First-principles data

tetragonal LiTiO2 in I41/amd, No. 141
functional: PBE
cell volume (Z = 4): 140.7 Å³

orthorhombic TiNi5 in Cmmm, No. 65
functional: r2SCAN+rVV10
unit cell volume: 131.6 Å³
number of atoms in the cell: 12

tetragonal Au2CuSi in P4/mmm, No. 123
functional: r²SCAN
cell volume (Z = 1): 61.79 Å³

V5Pd in C2/m
functional: r²SCAN
volume of the conventional unit cell: 161.3 Å³
number of formula units Z: 2

orthorhombic Mo3GaB3 in Imm2, No. 44
functional: PBEsol
cell volume: 157.4 Å³
number of formula units Z: 2

rock-salt lithium hydride
functional: PET-MAD (a learned potential that was trained on r2SCAN), at its own relaxed structure and not DFT's
conventional cell volume (Z = 4): 64.32 Å³

cubic FeRu in Pm-3m, No. 221
functional: PBEsol
remark: not the ground state
unit cell volume: 24.74 Å³
number of atoms in the cell: 2
volume per atom: 12.37 Å³

trigonal BaMgAg2As2O8 in P-3, No. 147
functional: r²SCAN
volume of the unit cell: 189.7 Å³
number of formula units Z: 1

orthorhombic TiMoRuCo in Pmmm, No. 47
functional: PBEsol
volume of the conventional unit cell (Z = 1): 53.93 Å³
volume per atom: 13.48 Å³

monoclinic InAlN2 in Cm, No. 8
functional: PBEsol
unit cell volume: 204.7 Å³
number of atoms in the cell: 16

orthorhombic magnesium germanium diarsenide in Pna21, No. 33
functional: BLYP+D3
cell volume (16 atoms): 404.0 Å³

SrCaSc4O8 in F-43m
functional: PBEsol
volume of the unit cell: 757.3 Å³
number of formula units Z: 4

PtPdAg4 in Pmmm
functional: PBEsol
unit cell volume (Z = 1): 95.43 Å³

monoclinic Zr2AsPTeSe in Cm, No. 8
functional: PBEsol
unit cell volume (Z = 2): 245.0 Å³

orthorhombic Ni2Ag3Cu2Ga in Pmmm, No. 47
functional: PBEsol
unit cell volume (8 atoms): 107.9 Å³
volume per atom: 13.49 Å³

K2ScInCl6 in R-3
functional: LDA
unit cell volume (hexagonal axes): 835.0 Å³
number of formula units Z: 3
volume per atom: 27.83 Å³

tetragonal TbBi2O4I in P4/mmm, No. 123
functional: PBE
volume of the unit cell: 152.6 Å³
number of formula units Z: 1

trigonal Hg2Sn4Se5Te in P3m1, No. 156
functional: r²SCAN
conventional cell volume: 320.7 Å³
number of atoms in the cell: 12

ScMnFe2Co2 in Imm2
functional: MACE-MPA-0 (machine-learned potential)
unit cell volume (12 atoms): 160.6 Å³

cubic InNiBi in F-43m, No. 216
functional: r²SCAN
unit cell volume: 260.4 Å³
number of atoms in the cell: 12

tetragonal Tl2SnFCl5 in I4mm, No. 107
functional: PET-MAD-S 1.6 (machine-learned potential)
unit cell volume (Z = 2): 485.2 Å³
volume per atom: 26.96 Å³

tetragonal magnesium telluride in P42/mnm, No. 136
functional: r²SCAN
unit cell volume: 281.2 Å³
number of formula units Z: 4
volume per atom: 35.15 Å³

trigonal Sn6O in P-31m, No. 162
functional: GFN1-xTB (tight binding)
cell volume V (7 atoms): 126.5 Å³

hexagonal BaPd2 in P6/mmm, No. 191
functional: HSE06
volume of the conventional unit cell: 78.73 Å³
number of formula units Z: 1
volume per atom: 26.24 Å³